First-principles data

Ba₃GaN₃ (Cmcm) | r²SCAN | unit-cell volume: 609.0 Å³ | number of formula units Z: 4
VW₄Si₂B (I4/mcm) | r²SCAN | unit-cell volume: 418.9 Å³ | number of formula units Z: 4 | volume per atom: 13.09 Å³
Hf₂IrAl₃ (P6₃/mmc) | GGA-PBEsol | unit-cell volume: 197.4 Å³ | number of atoms in the cell: 12 | volume per atom: 16.45 Å³
TaNiPt (Ama2) | r²SCAN | unit-cell volume (12 atoms): 175.0 Å³
Co₈N (Fm-3m) | r²SCAN | unit-cell volume (Z = 4): 368.6 Å³
Na2MgGe5 (I-42d) | r²SCAN | unit-cell volume: 708.8 Å³ | number of formula units Z: 4
ordered Mg₀.₂₅Zn₀.₇₅S₀.₅Se₀.₅ (R3m) | MS0 (remark: doubtful: the cell isn't fully relaxed) | unit-cell volume (hexagonal axes): 527.9 Å³ | number of atoms in the cell: 24 | volume per atom: 21.99 Å³
Hf₅Co (P4/mmm) | r²SCAN | unit-cell volume: 119.4 Å³ | number of atoms in the cell: 6 | volume per atom: 19.90 Å³